Computed values

* YZn (111) (Pm-3m)/SrS2 (001) (I4/mcm): r²SCAN+rVV10 with HSE06 band edges (remark: this method failed a lab check: a barrier's change between two metals on one substrate) Schottky barrier to the conduction band 1.01 eV, Schottky barrier to the valence band 1.37 eV
* Ga2Al2Te3Se3 (P1, #1): hybrid DFT (HSE06) volumetric mass density 4.753 g/cm^3, mean NN distance 2.489 Å, a-axis lattice constant 6.875 Å, b lattice parameter 7.015 Å, unit-cell parameter c 7.125 Å, average distance from Te to its 2 nearest neighbors 2.577 Å
* SrCrPa2O8 (Cmmm, #65): DFT (r2SCAN) E above hull 240 meV atom⁻¹, cohesive energy (E_coh) 6.60 eV/atom, volumetric mass density 7.10 g/cm^3, heat of formation with spin-orbit effects included -3.225 eV/atom
* Ca2InAlSe5 (Cmc21): r²SCAN+rVV10 (remark: without LO-TO splitting) highest phonon wavenumber at q = 0 (without LO–TO splitting) 433 cm⁻¹
* BaU4O10 (I4/mmm, #139): r²SCAN+U intensity reflection coefficient at 450 nm 19 %, intensity reflection coefficient at 550 nm 16 %, intensity reflection coefficient at 633 nm 15 %, intensity reflection coefficient at 650 nm 14 %
* langasite-type Ba3Zn3(TeO6)(PO4)2, (10-10) surface plane, top layer O, then Ba: DFT (r2SCAN) scalar surface stress ½ Tr f (positive if tensile) 0.2 N/m
* h-MnScO3: r²SCAN+U and HSE06 highest longitudinal piezoelectric constant e 0.30 C m⁻², maximum d33 over all directions 1.3 pC/N, largest shear piezoelectric modulus d 3.1 pC/N, magnitude of the hydrostatic piezoelectric strain constant 0.5 pC/N, maximum longitudinal piezoelectric voltage coefficient 9.2 mV m/N, maximum thickness-mode electromechanical coupling coefficient k_t² 0.2 %
* Mn5S2Te3 (R3m, #160): PET-OMat-S (machine-learned potential) (remark: not the ground state) formation energy per atom -0.21 eV/atom
* Ta2Co (I4/mcm): HSE03 frequency of the lowest Γ-point optical mode (negative values denote imaginary frequencies) 78.47 cm⁻¹
* RaSrMgMoO6 (F-43m, #216): DFT (PBEsol) volume 13.0 Å³/atom
* Ti6Ga2C (P4/mmm, #123), +1% axial strain in the [001] direction: LDA (VWN) calculated E_gap 0.00 eV
* Mn2NiCuN (P4/mmm, #123): DFT (r2SCAN) interband ε2 at 0.5 eV 32, interband ε2 at 0.75 eV 17, interband ε2 at 1 eV 17, interband ε2 at 1.25 eV 19, interband ε2 at 1.5 eV 15, interband ε2 at 2 eV 15
* Sc5ZrRh4 (P4/mmm, #123): DFT (r2SCAN) shear modulus of elasticity 50.0 GPa, Young modulus 132 GPa, Poisson ratio 0.32, volumetric mass density 6.72 g/cm^3, bulk modulus of elasticity 119 GPa, Ranganathan–Ostoja-Starzewski anisotropy index 0.04
* Ga4NP2Sb (P3m1, #156), -1% axial strain in the [1-100] direction: DFT (r2SCAN) frequency of the lowest Γ-point optical mode (negative values denote imaginary frequencies) 47.18 cm⁻¹
* BiOBr (001) (P4/nmm) covered by RuS2 (100) (Pa-3): r²SCAN+rVV10 work of separation 0.79 J m⁻², shortest nearest-neighbour distance across the interface 2.68 Å, potential step due to the interface dipole 0.20 eV
* FeNi2Pt6 (Fmmm): DFT (r2SCAN) D(EF) 0.54 per eV per atom